Simulation summary

## IrY$_6$Se$_3$S$_2$ in C2/m
r²SCAN results
Fermi-level DOS projected onto Y 4d orbitals (per eV per Y atom): 0.61
Fermi-level DOS projected onto Ir 5d orbitals (per eV per Ir atom): 0.16
Fermi-level DOS projected onto Se 4p orbitals (per eV per Se atom): 0.079
Fermi-level DOS projected onto S 3p orbitals (per eV per S atom): 0.048